First-principles data

compound, space group, system, method, computed surface band gap [eV]
PbSb2Te4, R-3m, "(10-14) surface, ending in half a plane of Pb over Te", r²SCAN+rVV10, 0.48
sillimanite (Al2SiO5), -, "(210) facet, terminated by a half-occupied layer of AlO, with a half-occupied layer of O, a half-occupied layer of O, a half-occupied layer of SiO2, a half-occupied layer of Al, a half-occupied layer of SiO2, a half-occupied layer of O, a half-occupied layer of O, AlO, Al, a half-occupied layer of AlO and O beneath", r2SCAN meta-GGA, 4.82
copper(I) phosphate(10-12), P-3m1, "terminated by 2 Cu (out of Cu2O2), with O, 2 O (out of Cu2O2) and Cu beneath", r2SCAN meta-GGA, 0.00
RbC2N7O6, P-1, "(001) surface, ending in O over N", r2SCAN meta-GGA, 2.61
marcasite-type iron diphosphide(101), -, "P-terminated, with Fe beneath", r2SCAN meta-GGA, 0.00
Ag(AsF6)F(001), Pnma, "terminated by 2 F (out of AsF2), with F, As (out of AsF2) and F beneath", r2SCAN meta-GGA, 0.51
sulvanite Cu3NbTe4(110), P-43m, "terminated by a half-occupied layer of Cu2Te2, with CuNbTe2 beneath", r²SCAN+rVV10, 1.07
Ca2CuZn2P3, P63/mmc, "(10-12) surface, ending in half a plane of Ca over Cu (out of CuP2), 2 P (out of CuP2), Zn, half a plane of Ca and Zn", r2SCAN meta-GGA, 0.00